## MnCo (Cm)
r²SCAN results
states at the Fermi level: 0.52 per eV per atom

## Rb₄Ce₃YS₈ (R3̄m, No. 166)
HSE06 results
calculated band gap: 2.95 eV

## Sc₀.₇Sr₀.₃O₁.₃₅ deposited on GaN
r2SCAN with hybrid band edges results
remark: a learned potential made the glass; this method failed a lab check: barrier for electrons
electron barrier: 1.561 eV

## AuGeAs (C2, No. 5), mobile electrons
r2SCAN + spin-orbit coupling results
remark: The undoped crystal's own electrons and holes change the coefficient by 10 μV/K or more up to 10¹⁹ per cm³ at 600 K and up to 10²⁰ at 900 K, and the second set's often at heavier doping and lower temperature too. Those values hang on the gap, and on giving electrons and holes the same relaxation time. r2SCAN usually makes a gap too narrow. HSE06 gives these bands a gap of 0.46 eV
Seebeck coefficient at 600 K (doping 1e+18 per cm³): -98 μV/K
Seebeck coefficient at 600 K (doping 1e+19 per cm³): -306 μV/K
Seebeck coefficient at 600 K (doping 1e+20 per cm³): -192 μV/K
Seebeck coefficient at 600 K (doping 1e+21 per cm³): -86 μV/K